Computed values

DD-RSH-CAM gives Mg on Si's site in 3C-SiC in F-43m (remark: further charges may be stable) a trap level Et − Ev (+/0) of 0.65 eV, a trap depth Ec − Et (+/0) of 1.81 eV, a trap level Et − Ev (0/-) of 1.08 eV, a trap depth Ec − Et (0/-) of 1.38 eV, a trap level Et − Ev (-/2-) of 1.48 eV and a trap depth Ec − Et (-/2-) of 0.98 eV.